Calculated properties

r2SCAN+rVV10 predicts that VTc2O9 (Cmc21) has a formation energy of -1.74 eV per atom.

r²SCAN predicts that Nb2CoP (P21/m) has a magnetic polarization J of 0.13 T and a spin polarization at the Fermi level of 11 %.

PBEsol predicts that ZnHfO3 (R-3c) (remark: without LO-TO splitting) has a highest phonon wavenumber at q = 0 (without LO–TO splitting) of 752 cm-1.

r2SCAN+rVV10 predicts that the R-3m Ti8C5(01-12)/Cmcm zirconium disilicide (010) interface has a work of interfacial separation of 3.33 J/m², a closest atomic contact across the interface of 1.96 Å and a CPD of -1.28 eV.

r²SCAN predicts that Mn3C (trimanganese carbide) (Pnma) has a modulus of rigidity of 87 GPa and an E-modulus of 209 GPa.

r²SCAN gives NbMn4Cd (F-43m) (lattice fixed to that of NbMn4In) a calculated band gap of 0.00 eV.

r²SCAN gives MnGeO (P1) a V/N of 14.9 Å^3/atom.

MS2 gives LiTiRhPb (F-43m) a formation energy of -0.47 eV per atom.

r²SCAN predicts that Sr2In2Sn3 (C2/m) has a C44 of 20.7 GPa, a C55 of 18.1 GPa, a C66 of 27.9 GPa, a C15 of -2.6 GPa, a C25 of -2.0 GPa and a C35 of -0.1 GPa.

r2SCAN shifted to the HSE06 gap gives Cs4NaPu3O12 (Im-3m) a long-wavelength index of refraction of 2.15, a high-frequency dielectric constant of 4.62, a real refractive index (589 nm) of 2.32, a direct absorption onset at α = 1 μm⁻¹ of 2.52 eV, a calculated offset of the absorption onset above the band gap of 0.28 eV and a direct absorption onset at α = 10 μm⁻¹ of 2.76 eV.

r²SCAN gives In3AsSb2 (P1) a DOS within ~0.4 eV of E_F of 0.387 states/eV per atom.

r2SCAN+U predicts that CsBaCoF6 (Imma) has a formation energy of -3.06 eV per atom.

PBEsol gives Cs2AgRhCl6 (P-3m1) (biaxially strained by +2% in the (10-10) plane, cell otherwise fixed) a static dielectric constant ε_0 of 6.9.

HSE06 predicts that Ni2InP (Pmmn) has a calculated band gap of 0.00 eV.

r²SCAN gives Ba3Pd3Zn8 (Immm) an orbital-resolved DOS at E_F for Ba 5d (eV⁻¹ per Ba atom) of 0.75, an orbital-resolved DOS at E_F for Pd 4d (eV⁻¹ per Pd atom) of 0.14 and an orbital-resolved DOS at E_F for Zn 3d (eV⁻¹ per Zn atom) of 0.007.

HSE06 gives BeBPS (R3m) a calculated direct gap E_g^dir of 3.98 eV, a volumetric mass density of 2.66 g/cm³ and an energy relative to competing phases of 168 meV atom⁻¹.

r²SCAN gives Ba3IrO6 (C2/m) a convex hull distance ΔE_hull of 0.0 meV atom⁻¹, an E_coh of 5.25 eV per atom, a volumetric mass density of 6.91 g/cm³ and a spin-orbit-corrected formation energy per atom of -2.234 eV per atom.

r2SCAN+U+rVV10 predicts that V6O5F19 (P1) has an electron occupation of the 3d subshell per vanadium atom of 2.7, a barycentre of the filled part of the V 3d band referenced to the valence band edge E_v of -4.54 eV, an electron occupation of the 2p subshell per oxygen atom of 4.5, a barycentre of the filled part of the O 2p band referenced to the valence band edge E_v of -3.24 eV, an electron occupation of the 2p subshell per fluorine atom of 5.4 and a barycentre of the filled part of the F 2p band referenced to the valence band edge E_v of -3.71 eV.

r²SCAN predicts that Al3SeS (P2/m) (remark: without LO-TO splitting) has a highest phonon wavenumber at q = 0 (without LO–TO splitting) of 399 cm-1.

r2SCAN+rVV10 gives Cs2SrGeCl6 (Fm-3m) an electron DOS effective mass of 1.6 m_e, a conduction-band effective DOS at 300 K of 5.1e+19 cm^-3, an energy distance from the lowest conduction band to the next of 0.34 eV, an effective mass (holes) of 0.99 m_e, a density-of-states mass m_d* for holes of 2.3 m_e and an effective density of states in the valence band at 300 K of 8.8e+19 cm^-3.

r2SCAN+rVV10 predicts that Y10Sb3Te3 (P-62m) has a volumetric mass density of 6.26 g/cm³, an energy relative to competing phases of 39 meV atom⁻¹, an E_coh of 4.83 eV per atom and a density of states at the Fermi energy of 0.47 per eV per atom.

r²SCAN gives Y3IrPt2Sn3 (P-62m) an yttrium electric field gradient (V_zz) of 1.57 ×10²¹ V/m², a η_Q(Y) of 0.18, a tin electric field gradient (V_zz) of 7.11 ×10²¹ V/m² and a η_Q(Sn) of 0.97.

r2SCAN+rVV10 gives TlSrSbI6 (P312) a first-neighbor distance r(Sb–I) of 3.03 Å, a first-neighbor distance r(Sr–I) of 3.26 Å and a first-neighbor distance r(Tl–I) of 3.43 Å.

r2SCAN+U predicts that BaPu2Cl8 (Cm) has a barium electric field gradient (V_zz) of 6.22 ×10²¹ V/m², a η_Q(Ba) of 0.57, a modulus of the barium nuclear quadrupole coupling e²Qq/h of 35.5 MHz and a max. NQR freq. (Ba) of 18.7 MHz.

r²SCAN gives antiperovskite Lu3AlC an orbital-resolved DOS at E_F for Lu 5d (eV⁻¹ per Lu atom) of 0.12, an orbital-resolved DOS at E_F for Lu 4f (eV⁻¹ per Lu atom) of 0.00, an orbital-resolved DOS at E_F for Al 3p (eV⁻¹ per Al atom) of 0.060 and an orbital-resolved DOS at E_F for C 2p (eV⁻¹ per C atom) of 0.007.

r2SCAN + spin-orbit coupling predicts that p-type transport in Bi2Ge3O9 (P63/m) has a highest power factor normalised by the relaxation time at 300 K of 5.4 ×10¹⁰ W/(m K² s), a highest power factor normalised by the relaxation time at 600 K of 14 ×10¹⁰ W/(m K² s) and a highest power factor normalised by the relaxation time at 900 K of 20 ×10¹⁰ W/(m K² s).

HSE06 gives Al4As3Sb (Pmm2) (at 3 GPa) a calculated band gap of 1.39 eV.

r2SCAN+rVV10 gives SrPb4Te5 (R-3m) a volumetric mass density of 7.42 g/cm³, an energy relative to competing phases of 7 meV atom⁻¹ and an E_coh of 3.48 eV per atom.

r2SCAN+rVV10 gives P63mc GaN(10-10) on Pmc21 AlInN2(010) [wurtzite (10-10)] a work of interfacial separation of 3.75 J/m², a closest atomic contact across the interface of 1.96 Å and an interface dipole potential step ΔV of 0.524 eV.

r2SCAN+rVV10 with HSE06 band edges predicts that antisite Hg on the Mg sublattice in ordered Mg0.25Hg0.75S (P-43m) (in the growth limit that most favours this defect) (remark: further charges may be stable) has an energy of formation for net charge +3 with the electron chemical potential at the VBM of -0.27 eV, an energy of formation for net charge +2 with the electron chemical potential at the VBM of -0.32 eV and an energy of formation for net charge 0 with the electron chemical potential at the VBM of -0.05 eV.

r2SCAN+rVV10 predicts that Ba4TeSeS2 (P2/m) (T = 300 K) has a grain-interior phonon thermal conductivity parallel to a at 100 nm grain size of 2.0 W m⁻¹ K⁻¹, a single-grain lattice thermal conductivity κ_l (b axis, 100 nm grain) of 2.2 W m⁻¹ K⁻¹ and a phonon thermal conductivity in the c direction inside one 100 nm grain of 2.0 W m⁻¹ K⁻¹.

r²SCAN predicts that CeEuAl2O6 (Imm2) has a formation energy of -3.47 eV per atom.